First-principles data

Crystal	Space group	Theory	RPA energy of the decomposition reaction yielding solid selenium [eV per Se atom]
rhombohedral Zn4Se3S	R3m, No. 160	the RPA on a reaction (on r2SCAN's orbitals)	1.77